* (AsF$_5$)$_{15}$(COF$_4$) (Cm): rev-vdW-DF2 cell volume 2915 Å³, number of formula units Z 2, volume per atom 15.18 Å³
* AgAl3 (Cmcm): r2SCAN cell volume 261.3 Å³, number of formula units Z 4